We ran r²SCAN+rVV10 on cubic perovskite RbPbBr3 and found that its formation energy is -1.37 eV/atom.

We ran r²SCAN+rVV10 on NaSrBi6 in Fm-3m and found that its density is 9.24 g/cm³, its energy above competing phases is 57 meV/atom, its cohesive energy is 2.61 eV/atom and its states at Fermi level is 0.52 per eV per atom.

When HfNbC2 in #123 is calculated with PBEsol, the elastic Debye temperature is 648.5 K.

We ran r2SCAN on Ni3Si in #221 (under 3 GPa pressure) (remark: doubtful) and found that its density of states within about 0.2 eV of the Fermi level is 0.462 states/eV per atom.

When AuCuIn2 in #164 is calculated with PET-MAD-S 1.6 (machine-learned potential), the elastic constant C44 is 29.48 GPa and the Poisson's ratio (Hill average) is 0.424.

When BaSrAuBi in #216 is calculated with r²SCAN+rVV10, the formation energy is -0.99 eV/atom.

When CuAlPN3 in #20 is calculated with PBEsol, the mean linear thermal expansion at 300 K in the full quasi-harmonic approximation by PBEsol is 5.2 10⁻⁶/K and the share of the other modes' expansion at 300 K that stiffening modes cancel, by PBEsol is 0.0 %.

We ran PBEsol on Ni3Sn2P2 in #166 and found that its lowest optical phonon at the zone centre (negative if imaginary) is 34.11 cm⁻¹.

We ran HSE06@PBE on BeZnSe2 in R3m and found that its calculated band gap is 3.36 eV.

When a sheet of BiScSe2Te in R3m (3 layers) is calculated with optB88-vdW, the cleavage energy is 0.48 J/m2.

We ran PBEsol+DMFT at 600 K, paramagnetic on Mn6Cr2O9 in #148 (double counting: following, kelvin: 600) and found that its gap of the paramagnet by DMFT is 3.0 eV, its paramagnet's largest lasting local moment along one axis by DMFT is 4.8 μB and its largest instantaneous local moment along one axis by DMFT is 4.85 μB.

When the beta-PtI2(001) surface (13.4-Å-thick slab) is calculated with HSE06@PBE, the calculated band gap is 1.21 eV.